| crystal | space group | theory | energy above hull [meV/atom] | cohesive energy [eV/atom] | states at Fermi level [per eV per atom] | unenhanced Sommerfeld coefficient [mJ/(mol K²)] | density [g/cm³] | experiment |
|---|---|---|---|---|---|---|---|---|
| La₂Ni₂Ge₃ | Cmcm, no. 63 | r2SCAN | 114 | 4.80 | 0.42 | 7.00 | 7.39 | - |
| NbBe₃ | R3̄m, no. 166 | r2SCAN | 0.0 | 4.72 | 0.29 | 2.76 | 4.74 | density = 4.726 g/cm³ (X-ray density) |
| YSc₂Zn₂ | Cmcm, no. 63 | r2SCAN | 43 | 3.31 | 0.96 | 11.30 | 4.81 | - |
| Y8CN3S4 | R-3m | r2SCAN | 15 | 6.15 | 0.29 | 11.0 | 5.15 | - |